| Formula | Space group | Theory | Hyperbolic bandwidth [eV] | Mean imaginary part of the interband dielectric function from 800 to 2500 nm |
|---|---|---|---|---|
| Al2SbO6 | P4_2/mnm, #136 | r2SCAN meta-GGA | 0.00 | 1.9 |
| RhNi2Ge | P4/mmm, #123 | r2SCAN meta-GGA | 0.00 | 50 |
| Ag6InSb | Pmm2 | r2SCAN meta-GGA | 0.00 | 35 |
| PtHfBa | P4/nmm, #129 | r2SCAN meta-GGA | 0.00 | 15 |
| YZr2Rh | P4mm | r2SCAN meta-GGA | 0.00 | 42 |
| ScZr2Sn | Cmcm | r2SCAN meta-GGA | 0.00 | 40 |
| ZnCuRhSr | R3m, #160 | r2SCAN meta-GGA | 0.00 | 20 |
| Zn2NiMgLa | Imm2, #44 | r2SCAN meta-GGA | 0.00 | 41 |
| BiNi2Te | P-6m2, #187 | r2SCAN meta-GGA | 0.00 | 55 |
| Ga4Cu2YCa | Amm2, #38 | r2SCAN meta-GGA | 0.00 | 33 |
| In8Mg3La3 | Immm, #71 | r2SCAN meta-GGA | 0.00 | 43 |
| PdY4SeS2 | P2/m, #10 | r2SCAN meta-GGA | 0.00 | 23 |
| Ni5HfSb | P4/mmm, #123 | r2SCAN meta-GGA | 0.00 | 44 |
| NbZr2Mg | C2/m, #12 | r2SCAN meta-GGA | 0.00 | 53 |
| Ga5Rh | Cmcm, #63 | r2SCAN meta-GGA | 0.00 | 36 |
| BaAg2AuZn | Imm2 | r2SCAN meta-GGA | 0.00 | 29 |